DFT results

vdW-DF3-opt2 run on cubic Dy2O3 (remark: 4f levels left out) finished: calculated band gap = 3.87 eV; vs measured: band gap = 5.0 eV
HSE run on Cu2CdSiSe3S (Cm) finished: calculated band gap = 1.69 eV
HSE run on MnAsS (Pmn2_1, #31) finished: calculated band gap = 0.00 eV
r²SCAN run on ordered Rb0.5K1.5N2F (Cm, #8) finished: calculated band gap = 0.00 eV
HSE run on Cs2NaZrBr6 (Fm-3m, #225) finished: calculated band gap = 1.44 eV
r²SCAN run on monoclinic HfO2 (P21/c) finished: calculated band gap = 4.59 eV; vs measured: band gap = 5.8 eV (monoclinic)
HSE run on AcMoO4 (I41/a) finished: calculated band gap = 1.86 eV
GGA-PBEsol run on Sr2OsC2 (Pnma, #62) finished: calculated band gap = 0.00 eV
RS-DDH run on Cs2SiCl4Br2 (I4/mmm) finished: calculated band gap = 5.69 eV
r2SCAN+rVV10 run on NiPdGaAl (F-43m, #216) finished: calculated band gap = 0.00 eV
GGA-PBEsol run on In3Ag2Co2Sb3 (P3m1, #156), under an applied pressure of 8 GPa finished: calculated band gap = 0.00 eV
HSE run on Rb2KZrOF5 (I4mm) finished: calculated band gap = 6.26 eV